DFT results

Task: estimate the r²SCAN with HSE06 band edges result for N at the O position in Ag2GaAlO4 (P-3m1) (Wyckoff position 2d (1/3, 2/3, 0.08), in equilibrium with the host's decomposition products) (remark: further charges may be stable).
Answer: formation energy at the VBM for charge state -1 5.77 eV

Task: estimate the r²SCAN with HSE06 band edges result for a Zn antisite on the Ba site in BaZn2(PO4)2 (P2_1/c) (at the defect's most favorable μ limit).
Answer: formation energy at the VBM for charge state 0 1.39 eV, formation energy at the VBM for charge state -1 6.29 eV and formation energy at the VBM for charge state -2 10.88 eV

Task: estimate the r²SCAN with HSE06 band edges result for Cl on O's site in K3(CO3)F (R-3c) (in the growth that favours it most).
Answer: formation energy at the VBM for charge state +1 0.20 eV, formation energy at the VBM for charge state 0 2.90 eV and formation energy at the VBM for charge state -1 6.56 eV

Task: estimate the r²SCAN+rVV10 with HSE06 band edges result for Tb at the Y position in BaYAgSe3 (Cmcm) (at the defect's most favorable μ limit).
Answer: formation energy at the VBM for charge state 0 0.05 eV

Q: What does r²SCAN with HSE06 band edges give for a Li vacancy defect in RbLiHfS3 (Cmcm) (at the defect's most favorable μ limit) (remark: further charges may be stable)?
A: The formation energy at the VBM for charge state +1 is 0.17 eV and the formation energy at the VBM for charge state -1 is 1.45 eV.

Q: What does r²SCAN+rVV10 with HSE06 band edges give for Li at the Hg position in silver mercury iodide (P-42m) (in equilibrium with the competing phases the host would decompose into) (remark: further charges may be stable)?
A: The formation energy at the VBM for charge state 0 is 1.33 eV and the formation energy at the VBM for charge state -1 is 1.38 eV.

Task: estimate the r²SCAN with HSE06 band edges result for N at the S position in BaLa2ZnS5 (I4/mcm) (position 16l, fractional coordinates 0.15, 0.65, 0.36, optimal growth conditions for incorporating the defect).
Answer: formation energy at the VBM for charge state +3 0.93 eV, formation energy at the VBM for charge state +2 0.78 eV, formation energy at the VBM for charge state +1 1.35 eV and formation energy at the VBM for charge state -1 2.97 eV

Task: estimate the r²SCAN with HSE06 band edges result for Ti at an interstitial site in zincblende zinc selenide (at the defect's most favorable μ limit) (remark: further charges may be stable).
Answer: formation energy at the VBM for charge state +2 -0.31 eV and formation energy at the VBM for charge state +1 1.10 eV

Q: What does r²SCAN with HSE06 band edges give for Cr at the As position in AuAsO4 (C2/c) (in equilibrium with the competing phases the host would decompose into)?
A: The formation energy at the VBM for charge state -1 is 3.75 eV.

Task: estimate the r²SCAN+rVV10 with HSE06 band edges result for a C vacancy defect in C6H4Ag2N2O5 (P2_1/c) (position 4e, fractional coordinates 0.37, 0.16, 0.28, with the crystal's decomposition phases as atomic reservoirs) (remark: Its formation energy is below zero at every Fermi level, so either the crystal takes up this defect in bulk, or a competing phase that would limit it isn't listed).
Answer: formation energy at the VBM for charge state 0 -0.17 eV

Q: What does r²SCAN with HSE06 band edges give for a Sr interstitial in Sr2(NO3)(OH)3 (P-62m) (in equilibrium with the competing phases the host would decompose into) (remark: further charges may be stable)?
A: The formation energy at the VBM for charge state +2 is -1.34 eV, the formation energy at the VBM for charge state +1 is 0.86 eV and the formation energy at the VBM for charge state 0 is 4.00 eV.

Q: What does r²SCAN+rVV10 with HSE06 band edges give for Te at the Sb position in Ba2GeSb4S10 (P4_2/mbc) (8h site at (0.13, 0.41, 0), under the most favorable growth conditions for the defect) (remark: further charges may be stable)?
A: The formation energy at the VBM for charge state +1 is -0.57 eV and the formation energy at the VBM for charge state -1 is 1.48 eV.

Q: What does r²SCAN+rVV10 with HSE06 band edges give for a Se antisite on the Cd site in ordered Mg0.25Cd0.75Se (P-43m) (at the defect's most favorable μ limit)?
A: The formation energy at the VBM for charge state +2 is 0.79 eV, the formation energy at the VBM for charge state +1 is 1.06 eV, the formation energy at the VBM for charge state 0 is 1.71 eV, the formation energy at the VBM for charge state -1 is 3.47 eV and the formation energy at the VBM for charge state -2 is 5.33 eV.

Task: estimate the r²SCAN with HSE06 band edges result for Li at the Sr position in BaSrMgSi2O7 (P2_1) (at the defect's most favorable μ limit) (remark: further charges may be stable).
Answer: formation energy at the VBM for charge state 0 2.12 eV and formation energy at the VBM for charge state -1 3.91 eV

Q: What does r²SCAN with HSE06 band edges give for O at the F position in BaZnPF (P4/nmm) (at the defect's most favorable μ limit)?
A: The formation energy at the VBM for charge state 0 is 1.85 eV and the formation energy at the VBM for charge state -1 is 1.90 eV.

Q: What does r²SCAN with HSE06 band edges give for Cr at an interstitial site in α-silicon nitride (at the defect's most favorable μ limit) (remark: further charges may be stable)?
A: The formation energy at the VBM for charge state -3 is 21.34 eV and the formation energy at the VBM for charge state -4 is 27.81 eV.